Calculated properties

Crystal; Symmetry; Case; Functional; Result
Bi2MnZr6; No. 189; -; DFT (r2SCAN); DOS at the Fermi level 0.55 per eV per atom
Co2Fe8Ge; No. 12; -; DFT (r2SCAN); "ρ 8.17 g/cc; formation energy with respect to competing phases 53 meV atom⁻¹; cohesive energy 4.67 eV atom⁻¹; D(EF) 0.49 per eV per atom"
NaAsS2; P21/c; holes; HSE06+SOC; largest ratio of power factor to scattering time at room temperature with a thermopower of at least 100 μV/K in magnitude 8.8 ×10¹⁰ W/(m K² s)
ZnC2O4·4H2O; No. 152; -; r2SCAN+rVV10; ΔHf -1.2 eV atom⁻¹